Calculated properties

Within r²SCAN, Sc4Ir2PtZn (space group R-3m) is found to have a DOS at the Fermi level of 0.39 per eV per atom.

Within r2SCAN+rVV10, Rb3HoY2Te6 (space group C2/m) is found to have an average volume per atom of 36.6 A^3/atom.

tetragonal scheelite BiVO4 (space group I41/a) was studied in r2SCAN+rVV10, where its total magnetic moment per atom equals 0.00 μB per atom.

ScHfMo4 (space group F-43m) was studied in r²SCAN, where its elastic stiffness constant C11 equals 253 GPa, its elastic stiffness constant C12 equals 153 GPa and its elastic stiffness constant C44 equals 71.1 GPa.